AlFe4Zr in #216
functional: the RPA on the volume (on r2SCAN's orbitals)
volume by the RPA: 13.62 Å³ per atom